Simulation summary

| Formula | Space group | Theory | K_0 [GPa] |
|---|---|---|---|
| Y2IrPtAl4 | No. 38 | r2SCAN | 102 |